Simulation summary

[r2SCAN meta-GGA] Cu2O (space group Pn-3m), O 1s core level, reference: IrO2, in space group 136: binding energy with respect to the top of the valence band = 530.92 eV, binding energy shift ΔEB = 0.92 eV, initial-state term of the binding energy shift ΔEB = 0.10 eV, screening contribution to the core-level shift = 0.82 eV